Calculated properties

formula  symmetry  case  method  remark  total magnetic moment per atom [μ_B/atom]
rhombohedral Sc₂MgC  R3̄m, #166  -  r2SCAN  -  0.00
tetragonal TiVO₄  I4₁md, #109  -  HSE06  -  0.17
Tl4Cu3F10  I4/mmm  -  r2SCAN  -  0.18
SiSe  R3m  -  r2SCAN+D4  -  0.00
orthorhombic CsGdHgS₃  Cmcm, #63  -  r2SCAN+rVV10  -  0.00
bilayer manganite Sr₂NdMn₂O₇  -  -  r2SCAN  4f moments left out; the magnetic order is undecided  0.58
monoclinic VFe₂Pt₂  C2/m, #12  +2% uniaxial strain along [010]  r2SCAN  doubtful  0.90
cubic ZrRuCo₄  F4̄3m, #216  -  LDA  -  1.01
tetragonal TiGeO₄  I4₁/amd, #141  -  r2SCAN  -  0.00
Nb4CoNi  P4/mcc  -  r2SCAN  -  0.00
orthorhombic TlRa₂LaCu₂O₇  Pmm2, #25  -  r2SCAN  -  0.00
V6NiSi  Pm-3  -  LDA  -  0.00